Computed values

Ra2Fe2O5 (space group P4/mmm) by r2SCAN+U -> cell volume V 135.9 Å³, number of atoms in the cell 9
Cu2BeSiTe4 (space group Pc) by r2SCAN+rVV10 -> volume of the unit cell (Z = 2) 396.5 Å³
tetragonal Au<sub>4</sub>Zn<sub>3</sub>Al<sub>5</sub> (space group P-42m, tetragonal) by r²SCAN -> cell volume V 217.8 Å³, number of atoms in the cell 12
PbHfO3 (space group Pbam) by PBEsol -> cell volume 556.8 Å³, number of formula units Z 8, volume per atom 13.92 Å³
orthorhombic LiAgSnSbAs (space group Pmm2, orthorhombic) by PBE -> unit cell volume (Z = 1) 130.1 Å³
monoclinic Ga<sub>4</sub>Al<sub>4</sub>N<sub>7</sub>P (space group Cm, monoclinic) by MACE-MPA-0+D3(BJ) (machine-learned potential) -> volume of the conventional unit cell 382.5 Å³, number of formula units Z 2, volume per atom 11.95 Å³
monoclinic Ga<sub>4</sub>Al<sub>2</sub>P<sub>3</sub>Sb<sub>3</sub> (space group Cm, monoclinic) by LDA -> cell volume 566.9 Å³, number of formula units Z 2
monoclinic KLaSiS<sub>4</sub> (space group P2<sub>1</sub>/m, monoclinic) by vdW-DF-C09 -> unit cell volume 341.5 Å³, number of atoms in the cell 14
tetragonal WGeSi (space group I4mm, tetragonal) by PET-OMat-S (machine-learned potential) -> cell volume 87.18 Å³, number of formula units Z 2, volume per atom 14.53 Å³
CrB-type nickel monoboride by r2SCAN+D4 -> unit-cell volume (Z = 4) 62.56 Å³
monoclinic Al<sub>2</sub>Ge<sub>2</sub>O<sub>7</sub> (space group C2/c, monoclinic) by HSE06 -> cell volume V (Z = 4) 507.3 Å³
SmP5O14 (space group P21/c) by r²SCAN -> cell volume V 1020 Å³, number of formula units Z 4
fluorite-type cobalt disilicide (space group Fm-3m, cubic) by revPBE+D3 -> cell volume 146.5 Å³, number of atoms in the cell 12, volume per atom 12.21 Å³
La2Fe2SiGe3 (space group Cm) by PBEsol -> unit cell volume (32 atoms) 588.7 Å³, volume per atom 18.40 Å³
orthorhombic Mg<sub>4</sub>AuHg (space group Pmc2<sub>1</sub>, orthorhombic) by r²SCAN -> volume of the conventional unit cell 237.7 Å³, number of atoms in the cell 12
hexagonal Ba<sub>2</sub>Mg<sub>12</sub>Zn<sub>7</sub> (space group P-6, hexagonal) by r²SCAN -> cell volume 479.2 Å³, number of formula units Z 1, volume per atom 22.82 Å³
orthorhombic RuCu<sub>3</sub>Al<sub>4</sub> (space group Cmmm, orthorhombic) by MACE-MPA-0 (machine-learned potential) -> unit-cell volume (16 atoms) 211.2 Å³
triclinic NiZrWN<sub>4</sub> (space group P1, triclinic) by r²SCAN -> unit cell volume (28 atoms) 339.9 Å³
tetragonal ordered Si<sub>2.5</sub>Ge<sub>0.5</sub>N<sub>4</sub> (space group I-4, tetragonal) by PBEsol -> volume of the unit cell 276.6 Å³, number of atoms in the cell 28
triclinic Hg<sub>2</sub>MoO<sub>4</sub>·H<sub>2</sub>O (space group P-1, triclinic) by r2SCAN+D4 -> unit cell volume (20 atoms) 290.6 Å³, volume per atom 14.53 Å³
HfFeH2 (space group Cmmm) by PBEsol (remark: doubtful) -> unit-cell volume 133.2 Å³, number of atoms in the cell 16
orthorhombic ordered Hf<sub>0.75</sub>Zr<sub>0.25</sub>O<sub>2</sub> (space group Amm2, orthorhombic) by PBEsol -> unit cell volume 263.7 Å³, number of atoms in the cell 24, volume per atom 10.99 Å³
Gd2Sn2O7 (space group C2/m) by PBEsol -> unit cell volume (Z = 2) 361.1 Å³
orthorhombic ThAu<sub>2</sub>Hg (space group Cmcm, orthorhombic) by r²SCAN -> cell volume 360.3 Å³, number of formula units Z 4